Computed values

NaBaCrF6 (P312) by r2SCAN+U -> Cr magnetic moment 2.42 μB
ordered AlP₀.₅As₀.₅ (Pmc2₁, No. 26), at 4 GPa by HSE -> computed E_g 2.3 eV
EuCrAmSnO6 (F-43m) by r2SCAN+U -> europium electric field gradient (V_zz) 0.12 ×10²¹ V/m², asymmetry parameter of the electric field gradient at Eu 0.00, magnitude of the Eu quadrupole coupling constant 2.53 MHz, highest Eu NQR frequency 0.760 MHz, chromium electric field gradient (V_zz) -0.42 ×10²¹ V/m², asymmetry parameter of the electric field gradient at Cr 0.00
Ca3ScMg4 (P4/mmm) by r²SCAN -> Sc magnetic moment 0.18 μB
Ag₂BaCa₄ (P2₁/m, No. 11) by r²SCAN -> barium electric field gradient (V_zz) 3.26 ×10²¹ V/m², asymmetry parameter of the electric field gradient at Ba 0.60, magnitude of the Ba quadrupole coupling constant 18.6 MHz, highest Ba NQR frequency 9.85 MHz
Tl3LaSb2Se6 (C2/m) by r2SCAN+rVV10 -> computed E_g 0.9 eV
face-centered cubic Rh(110) on a zircon-type HfSiO₄(101) substrate by r2SCAN+rVV10 with HSE06 band edges (remark: this method failed a lab check: a barrier's change between two metals on one substrate) -> Schottky barrier height for electrons 3.78 eV, Schottky barrier height for holes 3.51 eV
CaGe₂Pd₂ (I4/mmm, No. 139) by r²SCAN -> unscreened plasma frequency 5.5 eV, v_F,rms 0.66 ×10⁶ m/s, ω_log 11 meV, λ-weighted rms phonon frequency √⟨ω²⟩ 14 meV, Eliashberg function moment 2∫ω α²F(ω) dω 120 meV², λ-weighted median phonon energy 9.4 meV
tetragonal ZnSnAs₂(110) with a cubic Xe(100) overlayer, lattice match 4 by r2SCAN+rVV10 with HSE06 band edges -> valence-band edge of Xe above that of ZnSnAs₂ -2.98 eV, conduction-band edge of Xe above that of ZnSnAs₂ 3.34 eV
Ag₆Sr₂Zn (P3̄m1, No. 164) by r²SCAN -> intraband plasma frequency 3.90 eV, Fermi-surface rms average of v_F 6.15 ×10⁵ m/s, figure of merit ρ_0λ 23.3 ×10⁻¹⁶ Ω m², smallest intraband plasma frequency 3.89 eV, highest plasma frequency ω_p in any direction 3.93 eV, figure of merit ρλ along the optimal transport axis 20.6 ×10⁻¹⁶ Ω m²
Sc4CSe3 (I4/mmm) by r²SCAN -> 3d-projected electron count per Sc site in the occupied bands 1.9, occupied Sc 3d band centre relative to E_F -3.31 eV, 2p-projected electron count per C site in the occupied bands 3.5, occupied C 2p band centre relative to E_F -2.43 eV, 4p-projected electron count per Se site in the occupied bands 4.8, occupied Se 4p band centre relative to E_F -5.05 eV
CaO₃ (Aea2, No. 41), +0.5% biaxial strain in the (001) plane by r²SCAN -> static dielectric constant ε_0 9
Au₂MgMn (Fm3̄m, No. 225) by r²SCAN -> computed E_g 0.0 eV
CaPd₆Sc₅ (Cmmm, No. 65) by r²SCAN -> elastic modulus c11 161 GPa, elastic modulus c12 76.7 GPa, elastic modulus c13 85.3 GPa, elastic modulus c22 150 GPa, elastic modulus c23 82.2 GPa, elastic modulus c33 145 GPa
MnAl2 (Cmmm) by r²SCAN -> elastic modulus c44 80.6 GPa, elastic modulus c55 90.6 GPa, elastic modulus c66 78.5 GPa
Cu₂In₂O₅ (Pna2₁, No. 33) by r²SCAN (remark: without LO-TO splitting) -> highest optical phonon frequency at Γ 634 cm-1